Q: What does DFT-r2SCAN give for AsSiW6 (Pm-3, cubic)?
A: The unit cell volume is 120.7 Å³, the number of formula units Z is 1 and the volume per atom is 15.09 Å³.

Task: estimate the DFT-r2SCAN result for nickel stannate (NiSnO3) (R3c, rhombohedral) (remark: not the ground state).
Answer: volume of the conventional unit cell (hexagonal axes, 30 atoms) 329.4 Å³

Task: estimate the DFT-PBE result for AuCuPb4Sn4 (C2, monoclinic).
Answer: unit cell volume (Z = 2) 545.4 Å³ and volume per atom 27.27 Å³

Q: What does DFT-PBEsol give for Co13Pd2 (P-1, triclinic)?
A: The cell volume V (Z = 1) is 165.8 Å³.

Task: estimate the DFT-r2SCAN result for Hf2PdTa3 (P4/mmm, tetragonal).
Answer: cell volume (Z = 1) 111.4 Å³

Task: estimate the DFT-r2SCAN result for BaCuF8Na2 (P-1, triclinic).
Answer: unit cell volume (Z = 1) 155.5 Å³ and volume per atom 12.96 Å³

Task: estimate the vdW-DF2 result for Cl3GeH4N (R3, rhombohedral).
Answer: unit cell volume (hexagonal axes, 27 atoms) 507.5 Å³

Task: estimate the DFT-r2SCAN result for Co3Fe2Ga (P-3m1, trigonal).
Answer: unit-cell volume (12 atoms) 136.8 Å³

Task: estimate the r2SCAN+rVV10 result for CMgS2Tm2 (P-3m1, trigonal).
Answer: conventional cell volume (Z = 1) 105.7 Å³

Task: estimate the optB86b-vdW result for monoclinic niobium ditelluride (C2/m, monoclinic).
Answer: unit cell volume (Z = 6) 471.2 Å³

Task: estimate the DFT-PBEsol result for Ba4SrTe5 (I4/mmm, tetragonal).
Answer: unit cell volume 814.9 Å³ and number of formula units Z 2

Q: What does r2SCAN+rVV10 give for ThZrI8 (I-4)?
A: The cell volume is 744.2 Å³ and the number of formula units Z is 2.

Q: What does rev-vdW-DF2 give for Hg3SSeTe (Imm2, orthorhombic)?
A: The cell volume (12 atoms) is 374.2 Å³ and the volume per atom is 31.19 Å³.

Q: What does rVV10 give for Mo4S4Se6W (Cm, monoclinic)?
A: The cell volume is 609.0 Å³, the number of formula units Z is 2 and the volume per atom is 20.30 Å³.

Task: estimate the PET-MAD-S 1.6 (machine-learned potential) result for PbSi9 (R3m).
Answer: unit cell volume (hexagonal axes, Z = 3) 656.6 Å³

Q: What does DFT-r2SCAN give for Ba2PdSiC6 (P-6m2)?
A: The cell volume V is 162.5 Å³ and the number of atoms in the cell is 10.

Task: estimate the HSEsol result for Pt8Re (I4/mmm, tetragonal).
Answer: cell volume (18 atoms) 264.9 Å³

Task: estimate the DFT (LDA) result for trigonal tellurium (P3121, trigonal).
Answer: volume of the conventional unit cell 95.20 Å³ and number of atoms in the cell 3

Task: estimate the r2SCAN+U result for Sr2NiHfO6 (Fm-3m).
Answer: volume of the conventional unit cell 478.4 Å³, number of formula units Z 4 and volume per atom 11.96 Å³

Q: What does DFT-r2SCAN give for Al2MgZr (P4/mmm, tetragonal)?
A: The unit-cell volume is 73.20 Å³ and the number of atoms in the cell is 4.

Task: estimate the MS1 result for diniobium carbide (Nb2C) (P-3m1, trigonal).
Answer: conventional cell volume (3 atoms) 42.06 Å³

Q: What does DFT-PBEsol give for Sc4AsSb2Bi (P2/m)?
A: The unit cell volume (Z = 1) is 189.4 Å³.

Q: What does r2SCAN+U give for BiMn2O6Y (R3, rhombohedral)?
A: The cell volume V (hexagonal axes) is 358.5 Å³ and the number of atoms in the cell is 30.

Q: What does DFT-r2SCAN give for BaPt5 (P6/mmm, hexagonal)?
A: The conventional cell volume is 116.3 Å³ and the number of formula units Z is 1.